Computed values

| formula | symmetry | method | remark | result |
|---|---|---|---|---|
| trigonal CaScCu₂Pb₂ | P3̄m1 | mBEEF | - | cell volume V (6 atoms) 132.9 Å³ |
| orthorhombic AgCuCoSn | Pmmm | PBEsol+SOC | - | conventional cell volume (4 atoms) 57.95 Å³; volume per atom 14.49 Å³ |
| monoclinic WPtSe₂Te₂ | P2/m | rev-vdW-DF2 | - | volume of the unit cell (6 atoms) 145.5 Å³ |
| rhombohedral Hg₄PbSe₂Te₃ | R3m | MACE-MPA-0 (machine-learned potential) | - | volume of the unit cell (hexagonal axes) 1105 Å³; number of formula units Z 3 |
| triclinic MgVO(PO₄) | P1̄ | r2SCAN+U | - | conventional cell volume 178.4 Å³; number of atoms in the cell 16 |
| monoclinic B₄N₃Sb | Cm | DFT (r2SCAN) | - | volume of the unit cell 174.4 Å³; number of formula units Z 2; volume per atom 10.90 Å³ |
| rhombohedral Zn₅S₃Se₂ | R3m | DFT (LDA) | - | unit cell volume (hexagonal axes) 595.5 Å³; number of formula units Z 3; volume per atom 19.85 Å³ |
| monoclinic Ca₃Er₂UN₆ | C2/m | DFT (r2SCAN) | - | unit cell volume (24 atoms) 348.0 Å³ |
| hexagonal Sr₆Sn₂Ge | P6̄2m | DFT (r2SCAN) | - | unit cell volume 332.2 Å³; number of formula units Z 1; volume per atom 36.91 Å³ |
| tetragonal CeCo₂Ge₂ | I4/mmm | DFT (r2SCAN) | - | cell volume V (Z = 2) 165.4 Å³; volume per atom 16.54 Å³ |
| Ba3In2O3S3 | Imm2 | PBE+D3 | - | unit cell volume 524.6 Å³; number of formula units Z 2 |
| monoclinic LiFePO₅ | C2/m | r2SCAN+U | - | unit cell volume 357.1 Å³; number of formula units Z 4 |
| trigonal In₂GaAlN₄ | P3m1 | PET-OMAD-S (machine-learned potential) | - | cell volume V 105.4 Å³; number of formula units Z 1 |
| rhombohedral Ca₂Zn₁₂Ga₅ | R3̄m | DFT (r2SCAN) | - | unit cell volume (hexagonal axes) 942.2 Å³; number of formula units Z 3 |
| tetragonal Zn₂GeTe₄ | I4̄2m | DFT (r2SCAN) | - | volume of the conventional unit cell (14 atoms) 434.0 Å³ |
| monoclinic AgGaO₂ | C2/m | PET-OMAD-S (machine-learned potential) | - | cell volume 95.43 Å³; number of atoms in the cell 8 |
| Au2SbI | P-3m1 | r2SCAN+rVV10 | - | unit cell volume 249.8 Å³; number of formula units Z 2 |
| tetragonal Sr₂RuNbO₆ | P4/mmm | DFT (r2SCAN) | - | cell volume 127.0 Å³; number of atoms in the cell 10 |
| tetragonal HoIn₂O₄Cl | P4/mmm | hybrid DFT (HSE06) | - | cell volume V (Z = 1) 129.5 Å³ |
| tetragonal Ru₃Mo₃Ni₂ | P4mm | DFT (PBEsol) | - | unit cell volume 106.9 Å³; number of atoms in the cell 8 |
| tetragonal Th₂SbN₂ | I4/mmm | r2SCAN+rVV10 | - | unit cell volume (Z = 2) 225.8 Å³ |
| rhombohedral TaSi₄CGe₄ | R3m | DFT (PBE) | - | volume of the unit cell (hexagonal axes) 594.0 Å³; number of formula units Z 3 |
| tetragonal Ag₂BeSnTe₄ | I4̄ | DFT (r2SCAN) | - | unit-cell volume (Z = 2) 485.1 Å³ |
| tetragonal TaNbCrFe | P4mm | DFT (r2SCAN) | - | unit cell volume 58.28 Å³; number of formula units Z 1; volume per atom 14.57 Å³ |
| Pt10SiGe | P-1 | HSE12s | doubtful: the cells may differ in a second way, such as a distortion that only some of them made, so their differences needn't come from the stated change | unit-cell volume 182.0 Å³; number of formula units Z 1; volume per atom 15.16 Å³ |
| orthorhombic CaMgSi | Pnma | revPBE | - | volume of the conventional unit cell (12 atoms) 282.1 Å³; volume per atom 23.51 Å³ |
| trigonal Co₂AlGa₂ | P3̄m1 | DFT (PBEsol) | - | unit cell volume (Z = 1) 66.19 Å³ |
| L21 Pd₂ZrAl | - | HSE06+D3 | - | cell volume (16 atoms) 252.3 Å³; volume per atom 15.77 Å³ |
| monoclinic Na₃LiZr₂O₆ | C2/m | DFT (r2SCAN) | - | cell volume V 286.1 Å³; number of formula units Z 2; volume per atom 11.92 Å³ |
| monoclinic Sr₂N₂F | C2/c | r2SCAN+D3(BJ)+SOC | - | unit cell volume (Z = 4) 350.8 Å³ |
| monoclinic Pb₂InNpCl₈ | P2/m | r2SCAN+U | - | unit cell volume (12 atoms) 400.2 Å³; volume per atom 33.35 Å³ |
| MnFeGa2 | I4/mmm | DFT (r2SCAN) | - | volume of the unit cell (8 atoms) 107.6 Å³; volume per atom 13.45 Å³ |